First-principles data

According to PBEsol+DMFT, Fe4GaAl5 (P4/mmm) has a Sommerfeld constant of 33.62 mJ/(mol K²).
At the PBEsol+DMFT level, Co5Te6 (R-3, no. 148) shows a Sommerfeld constant of 25.77 mJ/(mol K²).
According to PBEsol+DMFT, FeSn2 (I4/mcm) (-2.4% biaxial strain in the (001) plane) has a Sommerfeld constant of 34.08 mJ/(mol K²).
According to PBEsol+DMFT, Ni3Co4Ge2 (P-3m1, no. 164) has a Sommerfeld constant of 104.22 mJ/(mol K²).